Simulation summary

Ca₃NiPd (space group P2₁/m), (100)-oriented surface
functional: the study of adsorption in BEEF-vdW (on RPBE's structures)
BEEF-vdW ensemble uncertainty in the H adsorption energy: 0.18 eV
σ(E_ads) of CO from the BEEF-vdW ensemble: 0.36 eV
BEEF-vdW ensemble uncertainty in the adsorption energy difference between H and CO: 0.22 eV